We ran vdW-DF2 on chalcopyrite cadmium tin arsenide [No. 122] and found that its unit cell volume (16 atoms) is 517.4 Å³ and its volume per atom is 32.34 Å³.
We ran PET-OMat-S (machine-learned potential) on Cs2NbBr4I2 [I4/mmm] and found that its unit cell volume (18 atoms) is 748.4 Å³.
When cubic strontium chloride is calculated with SCAN, the unit cell volume (12 atoms) is 334.6 Å³ and the volume per atom is 27.88 Å³.
When Cr2IrSe5 [No. 2] is calculated with r2SCAN+rVV10, the unit cell volume (Z = 2) is 319.8 Å³.
We ran PBEsol on NbRu7 [Cmm2] and found that its unit cell volume (Z = 2) is 220.7 Å³.
We ran r2SCAN+rVV10 on LiCaSi [No. 187] and found that its unit cell volume (6 atoms) is 125.2 Å³ and its volume per atom is 20.87 Å³.
We ran AM05 on Mn2FeIn [No. 123] and found that its unit cell volume (4 atoms) is 54.61 Å³ and its volume per atom is 13.65 Å³.
When InGa4PSb4 [No. 160] is calculated with r2SCAN+SOC, the unit cell volume (hexagonal axes, 30 atoms) is 849.7 Å³.